r2SCAN+rVV10 with HSE06 band edges predicts that 1L SnSe contacted by Mo(100) (remark: the sheet didn't stay whole; this method failed a lab check: a barrier's change between two contacts, against spectra) has an electron Schottky barrier of 0.554 eV and a hole Schottky barrier of 0.991 eV.
r²SCAN gives CrPdNi4 (F-43m) (remark: not the ground state) a cell length a of 6.618 angstrom, a ρ_calc of 9.009 g/cm³, a mean distance to the closest neighbouring atom of 2.468 angstrom and an avg. distance from Ni to its 6 NNs of 2.340 angstrom.
r²SCAN gives Mo2WRu3Ni6 (C2/m) (remark: without LO-TO splitting) an ω_max(Γ) of 256 1/cm.
r²SCAN predicts that Nb2V (No. 139) has a shear modulus μ of 32.7 GPa, a Young modulus of 91.5 GPa, a Poisson ratio (ν) of 0.40, a ρ_calc of 7.83 g/cm³, a bulk modulus B of 153 GPa and a Ranganathan–Ostoja-Starzewski anisotropy index of 1.0.
HSE06 gives AgAu2Pb (Cmc21) (remark: doubtful) a N(E) within ~0.2 eV of EF of 0.263 states/eV per atom.
r²SCAN gives K3Pa2NpN6 (No. 12) a closest Np–N contact distance of 2.24 angstrom, a closest Pa–N contact distance of 2.27 angstrom and a closest K–N contact distance of 2.96 angstrom.
r²SCAN gives Y2Ge5 (No. 59) a bulk modulus K of 80 GPa.
r2SCAN+rVV10 predicts that CsIr2Sb2 (No. 139) has an average QTAIM atomic volume of Cs of 35.0 Å3, an average QTAIM atomic volume of Ir of 22.6 Å3 and an average QTAIM atomic volume of Sb of 28.1 Å3.
r2SCAN+rVV10 with HSE06 band edges predicts that the Ag(111)/CaWO4(112) interface has an electron Schottky barrier of 1.37 eV.
r2SCAN+U predicts that AlCrGeO6 (No. 102) has an aluminum phonon band centre of 396 1/cm, a chromium phonon band centre of 334 1/cm, a germanium phonon band centre of 255 1/cm and an oxygen phonon band centre of 501 1/cm.
r²SCAN gives Na3AlF7 (No. 2) an energy distance to the opposite-spin VBM of 0.01 eV.
r²SCAN gives LaIn2Al (No. 123) a lightness (L*) of 89, an a* of -1, a CIELAB b* (+ yellow, − blue) of 2 and a C*ab of 2.